Calculated properties

Crystal	Space group	Theory	Remark	Magnetic moment [μB per formula unit]
VMoC	C2/m, monoclinic	r2SCAN	the magnetic order is undecided	0.00